Calculated properties

At the r2SCAN+rVV10 level, Pt2GaSe3 (P-3m1) shows an absorption of a small sphere in water (400 to 700 nm) of 13 μm²/μm³ and an absorption of a small sphere in water (700 to 1350 nm) of 4.9 μm²/μm³. According to r2SCAN meta-GGA, Ca2InSn3 (Cmmm) has an absorption of a small sphere in water (400 to 700 nm) of 16 μm²/μm³ and an absorption of a small sphere in water (700 to 1350 nm) of 3.5 μm²/μm³.